Computed values

rhombohedral magnesium copper phosphide (Mg2Cu3P) (R-3m) by MACE-MPA-0 (machine-learned potential) → E_form -0.19 eV per atom